Computed values

r²SCAN run on orthorhombic RhPSe (Pca21) finished: elastic constant (C44) = 81.5 GPa, elastic constant (C55) = 85.5 GPa, elastic constant (C66) = 83.8 GPa
r2SCAN+U run on monoclinic NiGa2CrO6 (C2/c) finished: elastic constant (C44) = 93.6 GPa, elastic constant (C55) = 70.4 GPa, elastic constant (C66) = 53.7 GPa, elastic constant (C15) = 9.2 GPa, elastic constant (C25) = 21.1 GPa, elastic constant (C35) = -16.7 GPa
r2SCAN+U+rVV10 run on monoclinic CsCrCl3 (C2/c) finished: elastic constant (C44) = 4.1 GPa, elastic constant (C55) = 7.2 GPa, elastic constant (C66) = 12.6 GPa, elastic constant (C15) = 0.4 GPa, elastic constant (C25) = -0.4 GPa, elastic constant (C35) = -4.0 GPa
r²SCAN run on Au3Ga2Bi (Pmmn) finished: elastic constant (C11) = 83.6 GPa, elastic constant (C12) = 69.1 GPa, elastic constant (C13) = 61.1 GPa, elastic constant (C22) = 126 GPa, elastic constant (C23) = 71.2 GPa, elastic constant (C33) = 186 GPa